Computed values

When CaLaFeTiO6 [P2_1, monoclinic] is calculated with r2SCAN meta-GGA, the highest magnetic moment on any atom is 3.79 μB, the saturation magnetization is 0.00 T and the E(lowest non-FM order) − E(FM) is -234 meV per magnetic atom.
When hexagonal tantalum diboride(11-22) surface is calculated with r2SCAN meta-GGA, the workfunction is 4.29 eV. As measured, TaB2 (P6/mmm) has a work function of 4.06 eV (extrapolated to 0 K from linear high-temperature dependence).